Simulation summary

CsTaI6 (C2/m, no. 12) / DFT-HSE06 / volume of the unit cell: 825.2 Å³ / number of formula units Z: 2
Na2TaNbO6 (R-3, no. 148) / MACE-MPA-0+D3(BJ) (machine-learned potential) / unit cell volume (hexagonal axes, 30 atoms): 361.4 Å³
Na2ScHf2As3S2 (I4/mmm) / r2SCAN+rVV10 / volume of the unit cell: 410.6 Å³ / number of formula units Z: 2
InSbSeTe2 (Pm, no. 6) / DFT-PBE / unit-cell volume: 318.2 Å³ / number of atoms in the cell: 10